AgCe2LiO2Te2 (P-4m2); r2SCAN; electron DOS effective mass 1.8 m_0; effective DOS Nc (T = 300 K) 6e+19 per cm³; spacing of the two lowest conduction bands in the spin channel of the CBM 0.04 eV; energy of the opposite-spin conduction band minimum above the CBM 0.60 eV; DOS effective mass m*_DOS (holes) 18 m_0; valence band effective density of states Nv at room temperature 2e+21 per cm³
SmLa2K3S6 (C2/m); r2SCAN+rVV10; electron DOS effective mass 1.5 m_0; effective DOS Nc (T = 300 K) 4.6e+19 per cm³; splitting between the lowest and second-lowest conduction bands 0.28 eV; effective mass (holes) 1.4 m_0; DOS effective mass m*_DOS (holes) 2.3 m_0; valence band effective density of states Nv at room temperature 8.6e+19 per cm³
HfCrAgS4 (P2/m); r2SCAN; electron DOS effective mass 1.6 m_0; effective DOS Nc (T = 300 K) 5e+19 per cm³; spacing of the two lowest conduction bands in the spin channel of the CBM 0.00 eV; effective mass (holes) 0.74 m_0; DOS effective mass m*_DOS (holes) 0.94 m_0; valence band effective density of states Nv at room temperature 2.3e+19 per cm³
Ba3Sr5MnTi7O24 (Cm); r2SCAN+U; electron DOS effective mass 4.7 m_0; effective DOS Nc (T = 300 K) 2.5e+20 per cm³; spacing of the two lowest conduction bands in the spin channel of the CBM 0.01 eV; effective mass (holes) 2.0 m_0; DOS effective mass m*_DOS (holes) 4.1 m_0; valence band effective density of states Nv at room temperature 2.1e+20 per cm³
ReLi2H9 (Cm); r2SCAN; electron DOS effective mass 4.5 m_0; effective DOS Nc (T = 300 K) 2.4e+20 per cm³; splitting between the lowest and second-lowest conduction bands 0.32 eV; effective mass (holes) 6.1 m_0; DOS effective mass m*_DOS (holes) 8.0 m_0; valence band effective density of states Nv at room temperature 5.7e+20 per cm³
SnBaS3 (Pnma); r2SCAN+rVV10; electron DOS effective mass 1.6 m_0; effective DOS Nc (T = 300 K) 4.9e+19 per cm³; splitting between the lowest and second-lowest conduction bands 0.00 eV; effective mass (holes) 1.2 m_0; DOS effective mass m*_DOS (holes) 2.8 m_0; valence band effective density of states Nv at room temperature 1.2e+20 per cm³
HgNaF3 (P213); r2SCAN; electron DOS effective mass 0.49 m_0; effective DOS Nc (T = 300 K) 8.6e+18 per cm³; splitting between the lowest and second-lowest conduction bands 2.64 eV; effective mass (holes) 3.2 m_0; DOS effective mass m*_DOS (holes) 16 m_0; valence band effective density of states Nv at room temperature 1.5e+21 per cm³
In2O3 (Pbcn); r2SCAN; electron DOS effective mass 0.18 m_0; effective DOS Nc (T = 300 K) 1.9e+18 per cm³; splitting between the lowest and second-lowest conduction bands 3.71 eV; effective mass (holes) 4.7 m_0; DOS effective mass m*_DOS (holes) 12 m_0; valence band effective density of states Nv at room temperature 9.9e+20 per cm³
MgCaCs2As2 (P-4m2); r2SCAN+rVV10; electron DOS effective mass 0.28 m_0; effective DOS Nc (T = 300 K) 3.7e+18 per cm³; splitting between the lowest and second-lowest conduction bands 0.50 eV; effective mass (holes) 2.5 m_0; DOS effective mass m*_DOS (holes) 9.6 m_0; valence band effective density of states Nv at room temperature 7.4e+20 per cm³
C2H8N2O3 (Pna21); r2SCAN+rVV10; electron DOS effective mass 17 m_0; effective DOS Nc (T = 300 K) 1.8e+21 per cm³; splitting between the lowest and second-lowest conduction bands 0.00 eV; effective mass (holes) 49 m_0; DOS effective mass m*_DOS (holes) 18 m_0; valence band effective density of states Nv at room temperature 1.9e+21 per cm³
Sr2MnPdO6 (R-3m); r2SCAN+U; electron DOS effective mass 5.5 m_0; effective DOS Nc (T = 300 K) 3.2e+20 per cm³; spacing of the two lowest conduction bands in the spin channel of the CBM 0.10 eV; effective mass (holes) 10 m_0; DOS effective mass m*_DOS (holes) 8.3 m_0; valence band effective density of states Nv at room temperature 6e+20 per cm³
C12H12BiI3N2 (P-1); r2SCAN+rVV10; electron DOS effective mass 1.7 m_0; effective DOS Nc (T = 300 K) 5.4e+19 per cm³; splitting between the lowest and second-lowest conduction bands 0.07 eV; effective mass (holes) 2.8 m_0; DOS effective mass m*_DOS (holes) 3.5 m_0; valence band effective density of states Nv at room temperature 1.7e+20 per cm³
NiKRbH6 (P3m1); r2SCAN+rVV10; electron DOS effective mass 3.2 m_0; effective DOS Nc (T = 300 K) 1.5e+20 per cm³; splitting between the lowest and second-lowest conduction bands 1.01 eV; effective mass (holes) 1.9 m_0; DOS effective mass m*_DOS (holes) 3.3 m_0; valence band effective density of states Nv at room temperature 1.5e+20 per cm³
K2ZrSe3 (Cmcm); r2SCAN+rVV10; electron DOS effective mass 1.2 m_0; effective DOS Nc (T = 300 K) 3.3e+19 per cm³; splitting between the lowest and second-lowest conduction bands 0.97 eV; effective mass (holes) 0.69 m_0; DOS effective mass m*_DOS (holes) 1.3 m_0; valence band effective density of states Nv at room temperature 3.6e+19 per cm³
Rh3InCa2O8 (R3m); r2SCAN; electron DOS effective mass 1.6 m_0; effective DOS Nc (T = 300 K) 4.9e+19 per cm³; splitting between the lowest and second-lowest conduction bands 0.61 eV; effective mass (holes) 4.4 m_0; DOS effective mass m*_DOS (holes) 7.3 m_0; valence band effective density of states Nv at room temperature 4.9e+20 per cm³
InCs2P (Amm2); r2SCAN+rVV10; electron DOS effective mass 2.1 m_0; effective DOS Nc (T = 300 K) 7.5e+19 per cm³; splitting between the lowest and second-lowest conduction bands 1.03 eV; effective mass (holes) 1.9 m_0; DOS effective mass m*_DOS (holes) 4.3 m_0; valence band effective density of states Nv at room temperature 2.2e+20 per cm³
WMnN2 (Pbcm); r2SCAN; electron DOS effective mass 1.4 m_0; effective DOS Nc (T = 300 K) 4.4e+19 per cm³; spacing of the two lowest conduction bands in the spin channel of the CBM 0.00 eV; effective mass (holes) 1.4 m_0; DOS effective mass m*_DOS (holes) 1.4 m_0; valence band effective density of states Nv at room temperature 4e+19 per cm³
HgCdC2O6 (C2/c); r2SCAN; electron DOS effective mass 0.60 m_0; effective DOS Nc (T = 300 K) 1.2e+19 per cm³; splitting between the lowest and second-lowest conduction bands 1.84 eV; effective mass (holes) 3.0 m_0; DOS effective mass m*_DOS (holes) 5.5 m_0; valence band effective density of states Nv at room temperature 3.2e+20 per cm³
Pb2PaMoO6 (C2/m); r2SCAN+U; electron DOS effective mass 0.41 m_0; effective DOS Nc (T = 300 K) 6.6e+18 per cm³; spacing of the two lowest conduction bands in the spin channel of the CBM 0.56 eV; effective mass (holes) 2.5 m_0; DOS effective mass m*_DOS (holes) 4.0 m_0; valence band effective density of states Nv at room temperature 2e+20 per cm³
RhBeRbSe3 (Cmcm); r2SCAN; electron DOS effective mass 5.2 m_0; effective DOS Nc (T = 300 K) 3e+20 per cm³; splitting between the lowest and second-lowest conduction bands 0.69 eV; effective mass (holes) 1.7 m_0; DOS effective mass m*_DOS (holes) 7.2 m_0; valence band effective density of states Nv at room temperature 4.9e+20 per cm³
C15H10ClNOS2 (P-1); r2SCAN+rVV10; electron DOS effective mass 6.9 m_0; effective DOS Nc (T = 300 K) 4.6e+20 per cm³; splitting between the lowest and second-lowest conduction bands 0.10 eV; effective mass (holes) 8.9 m_0; DOS effective mass m*_DOS (holes) 11 m_0; valence band effective density of states Nv at room temperature 9.6e+20 per cm³
Li3MnVP4O14 (P1); r2SCAN+U; electron DOS effective mass 20 m_0; effective DOS Nc (T = 300 K) 2.3e+21 per cm³; spacing of the two lowest conduction bands in the spin channel of the CBM 1.82 eV; energy of the opposite-spin conduction band minimum above the CBM 1.28 eV; effective mass (holes) 9.1 m_0; DOS effective mass m*_DOS (holes) 5.2 m_0
BaTeO3 (Pnma); r2SCAN; electron DOS effective mass 6.3 m_0; effective DOS Nc (T = 300 K) 4e+20 per cm³; splitting between the lowest and second-lowest conduction bands 0.00 eV; effective mass (holes) 1.5 m_0; DOS effective mass m*_DOS (holes) 1.6 m_0; valence band effective density of states Nv at room temperature 5e+19 per cm³
Mg2V2O7 (C2/c); r2SCAN; electron DOS effective mass 7.7 m_0; effective DOS Nc (T = 300 K) 5.4e+20 per cm³; splitting between the lowest and second-lowest conduction bands 0.02 eV; effective mass (holes) 7.9 m_0; DOS effective mass m*_DOS (holes) 6.8 m_0; valence band effective density of states Nv at room temperature 4.4e+20 per cm³
SnHgK2Te4 (I-42m); r2SCAN+rVV10; electron DOS effective mass 0.26 m_0; effective DOS Nc (T = 300 K) 3.2e+18 per cm³; splitting between the lowest and second-lowest conduction bands 2.25 eV; effective mass (holes) 0.75 m_0; DOS effective mass m*_DOS (holes) 2.0 m_0; valence band effective density of states Nv at room temperature 7.1e+19 per cm³
C10H10N2NaO4ReS2 (P-1); r2SCAN+rVV10; electron DOS effective mass 11 m_0; effective DOS Nc (T = 300 K) 9.3e+20 per cm³; splitting between the lowest and second-lowest conduction bands 0.00 eV; effective mass (holes) 13 m_0; DOS effective mass m*_DOS (holes) 11 m_0; valence band effective density of states Nv at room temperature 8.8e+20 per cm³
Cs3BaPb2Br9 (P-3m1); r2SCAN+rVV10; electron DOS effective mass 0.47 m_0; effective DOS Nc (T = 300 K) 8.1e+18 per cm³; splitting between the lowest and second-lowest conduction bands 0.14 eV; effective mass (holes) 0.70 m_0; DOS effective mass m*_DOS (holes) 0.63 m_0; valence band effective density of states Nv at room temperature 1.3e+19 per cm³
CdTmTlCl6 (P-31c); r2SCAN+rVV10; electron DOS effective mass 0.76 m_0; effective DOS Nc (T = 300 K) 1.7e+19 per cm³; splitting between the lowest and second-lowest conduction bands 0.14 eV; effective mass (holes) 1.3 m_0; DOS effective mass m*_DOS (holes) 2.5 m_0; valence band effective density of states Nv at room temperature 9.7e+19 per cm³
LiNaBrCl (P63mc); r2SCAN+rVV10; electron DOS effective mass 0.41 m_0; effective DOS Nc (T = 300 K) 6.6e+18 per cm³; splitting between the lowest and second-lowest conduction bands 0.62 eV; effective mass (holes) 3.6 m_0; DOS effective mass m*_DOS (holes) 5.7 m_0; valence band effective density of states Nv at room temperature 3.4e+20 per cm³
Ti2MnNiO6 (R3); r2SCAN+U; electron DOS effective mass 20 m_0; effective DOS Nc (T = 300 K) 2.2e+21 per cm³; spacing of the two lowest conduction bands in the spin channel of the CBM 0.03 eV; effective mass (holes) 11 m_0; DOS effective mass m*_DOS (holes) 15 m_0; valence band effective density of states Nv at room temperature 1.5e+21 per cm³
TaP4S5Cl5 (P-1); r2SCAN+rVV10; electron DOS effective mass 6.8 m_0; effective DOS Nc (T = 300 K) 4.4e+20 per cm³; splitting between the lowest and second-lowest conduction bands 0.02 eV; effective mass (holes) 3.7 m_0; DOS effective mass m*_DOS (holes) 6.1 m_0; valence band effective density of states Nv at room temperature 3.8e+20 per cm³
CoEuTeO6 (P-31c); r2SCAN+U; electron DOS effective mass 29 m_0; effective DOS Nc (T = 300 K) 4e+21 per cm³; spacing of the two lowest conduction bands in the spin channel of the CBM 2.62 eV; effective mass (holes) 11 m_0; DOS effective mass m*_DOS (holes) 12 m_0; valence band effective density of states Nv at room temperature 1.1e+21 per cm³